rhombohedral RbNpF6 (space group R-3) was studied in r2SCAN+U, where its absolute difference between majority- and minority-spin VBM energies equals 2.04 eV and its width of the fully spin-polarized energy window above the CBM equals 0.50 eV. triclinic CaFeV(P2O7)2 (space group P1) was studied in r2SCAN+U, where its absolute difference between majority- and minority-spin VBM energies equals 1.59 eV and its width of the fully spin-polarized energy window above the CBM equals 1.95 eV. orthorhombic La7GdO12 (space group I2_12_12_1) was studied in DFT-r2SCAN, where its absolute difference between majority- and minority-spin VBM energies equals 0.02 eV and its width of the fully spin-polarized energy window above the CBM equals 0.02 eV. monoclinic KTi2Br6 (space group C2/m) was studied in r2SCAN+U+rVV10, where its absolute difference between majority- and minority-spin VBM energies equals 2.07 eV and its width of the fully spin-polarized energy window above the CBM equals 1.70 eV. Within DFT-r2SCAN, orthorhombic Gd5Y3O12 (space group I2_12_12_1) is found to have an absolute difference between majority- and minority-spin VBM energies of 0.03 eV and a width of the fully spin-polarized energy window above the CBM of 0.04 eV. Within r2SCAN+U, monoclinic BiFeCr2O8 (space group C2/m) is found to have an absolute difference between majority- and minority-spin VBM energies of 0.31 eV and a width of the fully spin-polarized energy window above the CBM of 0.72 eV. trigonal FeTiRuO6 (space group P-31c) was studied in r2SCAN+U, where its absolute difference between majority- and minority-spin VBM energies equals 0.62 eV and its width of the fully spin-polarized energy window above the CBM equals 0.85 eV. Within r2SCAN+U+rVV10, rhombohedral Cs3Rb3MnCl8 (space group R-3m) is found to have an absolute difference between majority- and minority-spin VBM energies of 0.85 eV and a width of the fully spin-polarized energy window above the CBM of 0.18 eV. Within r2SCAN+rVV10, triclinic RbHg2RuBr8 (space group P-1) is found to have an absolute difference between majority- and minority-spin VBM energies of 0.26 eV and a width of the fully spin-polarized energy window above the CBM of 0.91 eV. orthorhombic Gd3TaO7 (space group Cmcm) was studied in DFT-r2SCAN, where its absolute difference between majority- and minority-spin VBM energies equals 0.36 eV and its width of the fully spin-polarized energy window above the CBM equals 0.10 eV. monoclinic MnSn2F6 (space group C2/c) was studied in r2SCAN+U+rVV10, where its absolute difference between majority- and minority-spin VBM energies equals 0.38 eV and its width of the fully spin-polarized energy window above the CBM equals 0.19 eV. Tl3UNp2S6 (space group C2/m) was studied in r2SCAN+rVV10, where its absolute difference between majority- and minority-spin VBM energies equals 1.74 eV and its width of the fully spin-polarized energy window above the CBM equals 0.26 eV. orthorhombic CeGdS3 (space group Pnma) was studied in DFT-r2SCAN, where its absolute difference between majority- and minority-spin VBM energies equals 1.07 eV and its width of the fully spin-polarized energy window above the CBM equals 0.06 eV. Within r2SCAN+rVV10, monoclinic K2PaI2Br4 (space group C2/m) is found to have an absolute difference between majority- and minority-spin VBM energies of 1.96 eV and a width of the fully spin-polarized energy window above the CBM of 0.51 eV. Within r2SCAN+rVV10, triclinic C11H10Cl2N2NiO (space group P-1) is found to have an absolute difference between majority- and minority-spin VBM energies of 0.10 eV and a width of the fully spin-polarized energy window above the CBM of 0.53 eV. Within r2SCAN+U, PuV3O9 (space group C2/c) is found to have an absolute difference between majority- and minority-spin VBM energies of 2.52 eV and a width of the fully spin-polarized energy window above the CBM of 0.19 eV.